Au2InSn (space group I-4m2) / WC / density of states within about 0.2 eV of the Fermi level 0.349 states/eV per atom / mean Fermi velocity 10.12 10⁵ m/s